Computed values

formula & space group & method & remark & result \\
\hline
ClInSe & Pmmn & HSE06+D3 & - & cell volume V 149.6 Å³; number of atoms in the cell 6 \\
Hf2O6PbSr & Pmm2 & PBEsol & - & cell volume V (10 atoms) 141.0 Å³ \\
Hg4SeS3 & Cmmm & PBEsol & - & unit cell volume 336.6 Å³; number of formula units Z 2 \\
Ag2BrI & Imm2 & PET-OMAD-S (machine-learned potential) & - & conventional cell volume 797.1 Å³; number of formula units Z 8; volume per atom 24.91 Å³ \\
O3SrTi & P4mm & rigid-ion Morse (force field) & doubtful & unit cell volume 60.36 Å³; number of atoms in the cell 5 \\
Ga4Al3InAs6Bi2 & Cm & PBEsol & - & unit cell volume 816.5 Å³; number of atoms in the cell 32 \\
BiLiO2 & I41/amd & PW91 & - & volume of the conventional unit cell (Z = 4) 224.5 Å³; volume per atom 14.03 Å³ \\
Al2Ba3Ge2 & Immm & r2SCAN & - & conventional cell volume 449.7 Å³; number of atoms in the cell 14 \\
MnPt4 & I4/mmm & PET-OMat-S (machine-learned potential) & - & unit cell volume 152.0 Å³; number of atoms in the cell 10 \\
CdMg6S8Zn & Cmmm & MACE-MPA-0 (machine-learned potential) & - & cell volume V 576.7 Å³; number of formula units Z 2 \\
C2NbTi & P-6m2 & HISS & - & volume of the unit cell (4 atoms) 49.27 Å³ \\
ordered Ga1.5Al0.5O3 & R3 & PBE & - & unit cell volume (hexagonal axes, 30 atoms) 292.5 Å³; volume per atom 9.750 Å³ \\
montroydite (HgO) & Pnma & rev-vdW-DF2 & - & conventional cell volume 133.3 Å³; number of formula units Z 4; volume per atom 16.66 Å³ \\
L12 LaPd3 & Pm-3m & LDA & - & unit cell volume (4 atoms) 69.75 Å³ \\
Mg3SSe2 & Cc & r²SCAN+rVV10 & - & cell volume (24 atoms) 595.2 Å³; volume per atom 24.80 Å³ \\
AlBInLaRu2 & P4mm & PBEsol & - & unit cell volume 103.8 Å³; number of formula units Z 1; volume per atom 17.30 Å³ \\
Al2GeMgN4 & I-42m & SG4 & - & volume of the conventional unit cell (Z = 2) 176.3 Å³; volume per atom 11.02 Å³ \\
SrPdCuAs2 & P4/nmm & r2SCAN & - & unit cell volume (Z = 2) 192.3 Å³ \\
Al3AsP2 & Immm & mBEEF & - & cell volume 197.7 Å³; number of formula units Z 2; volume per atom 16.48 Å³ \\
Ba2DyGaS5 & Cmc21 & PBE & - & volume of the conventional unit cell (36 atoms) 964.8 Å³ \\
SiTeY2 & R-3m & r2SCAN & - & cell volume V (hexagonal axes, Z = 3) 331.2 Å³; volume per atom 27.60 Å³ \\
AsN & C2/m & HSE06+D3(BJ) & - & volume of the unit cell 180.0 Å³; number of atoms in the cell 8 \\
Nb3Ta4Mo & P4/mmm & r²SCAN+SOC & - & volume of the unit cell (8 atoms) 141.3 Å³; volume per atom 17.67 Å³ \\
Cs6K7 & P63/mmc & r2SCAN & - & cell volume V (26 atoms) 2541 Å³ \\
NaZrInB & P-3m1 & r²SCAN+rVV10 & - & volume of the conventional unit cell 155.4 Å³; number of atoms in the cell 8 \\
B2CCo2Y & I4/mmm & r2SCAN & - & unit cell volume 128.8 Å³; number of atoms in the cell 12 \\
Cr2Ga2MgNiO8 & C2 & r²SCAN+U & - & unit cell volume (Z = 4) 566.2 Å³ \\
BaSc2Y & P4/mmm & HSE06 & - & conventional cell volume (4 atoms) 139.9 Å³ \\
Mo3Se8V & Imm2 & rev-vdW-DF2 & - & cell volume 486.5 Å³; number of formula units Z 2 \\
Ge2HfO8Ti & Cm & PBEsol & - & unit cell volume 278.8 Å³; number of formula units Z 2; volume per atom 11.62 Å³ \\
Mg3AsP & P3m1 & r²SCAN+rVV10 & - & volume of the conventional unit cell 100.8 Å³; number of atoms in the cell 5; volume per atom 20.15 Å³ \\
GeSiZr4 & P4/nmm & r2SCAN & - & conventional cell volume 238.9 Å³; number of formula units Z 2; volume per atom 19.91 Å³ \\